DFT results

ZnCN2 in R-3m
functional: DFT-LDA
theoretical smallest direct gap: 3.258 eV